| Crystal | Space group | Theory | Result |
|---|---|---|---|
| D022 NbNi<sub>3</sub> | - | PBEsol+DMFT | electronic specific heat coefficient 4.564 mJ/(mol K²) |
| Y<sub>3</sub>MgAu<sub>4</sub> | R-3m | r²SCAN | energy above hull (E<sub>hull</sub>) 27 meV/atom; atomisation energy per atom 4.33 eV per atom; density of states at the Fermi level 0.45 per eV per atom; bare Sommerfeld coefficient 8.40 mJ/(mol K²); density ρ 10.21 g/cm³; ΔH<sub>f</sub> (incl. SOC) -0.882 eV per atom |